According to DFT-PBEsol, MnGe2 [P4/mmm] (no spin) has an electronic DOS in a window of about ±0.4 eV centered on the Fermi energy of 0.820 states/eV per atom and an energy relative to the FM-initialized state of 22.58 meV per Mn atom.
According to AM05, TaIrRuAl [R3m] has an electronic DOS in a window of about ±0.4 eV centered on the Fermi energy of 0.894 states/eV per atom.
According to BLYP, the Zr_Nb defect (site 3 of 4) in Ta2Nb4As3P3 [P1] (1 in every 16 substituted) has an electronic DOS in a window of about ±0.4 eV centered on the Fermi energy of 0.356 states/eV per atom.
At the BLYP level, Mo3Mg [Pm-3n] shows an electronic DOS in a window of about ±0.4 eV centered on the Fermi energy of 0.847 states/eV per atom.
At the DFT-PBEsol level, triuranium octoxide [Cmmm] (initialized in the C222 phase) (remark: doubtful) shows an electronic DOS in a window of about ±0.4 eV centered on the Fermi energy of 0.905 states/eV per atom and a DOS spin polarization near EF of 70.03 %.
At the rVV10 level, the Te_Pd^{×} defect in TiPdTe4 [P-3m1] (24-atom supercell) shows an electronic DOS in a window of about ±0.4 eV centered on the Fermi energy of 0.659 states/eV per atom.
At the DFT-PBEsol level, V3Ni2 [C2/c] shows an electronic DOS in a window of about ±0.4 eV centered on the Fermi energy of 1.202 states/eV per atom and a highest Γ-point phonon frequency of the simulation cell of 322.8 cm-1.
At the DFT-PBEsol level, ZrCo6Pt4Si2 [P-6m2] shows an electronic DOS in a window of about ±0.4 eV centered on the Fermi energy of 1.185 states/eV per atom, a DOS spin polarization near EF of -39.23 % and a maximum site-projected spin moment of 1.269 μB.
At the rev-vdW-DF2 level, the Pt_Au^{×} defect in Ca2PtAuN [P4/mmm] (30-atom supercell) shows an electronic DOS in a window of about ±0.4 eV centered on the Fermi energy of 0.420 states/eV per atom.
According to DFT-PBEsol, LiTi2PbO6 [C2/c] has an electronic DOS in a window of about ±0.4 eV centered on the Fermi energy of 0.185 states/eV per atom.
According to mBEEF, CrFe4Rh [F-43m] has an electronic DOS in a window of about ±0.4 eV centered on the Fermi energy of 0.979 states/eV per atom, a DOS spin polarization near EF of 24.90 % and a maximum site-projected spin moment of 3.335 μB.
According to optB88-vdW, ScPt6Al [P4/mmm] has an electronic DOS in a window of about ±0.4 eV centered on the Fermi energy of 0.567 states/eV per atom.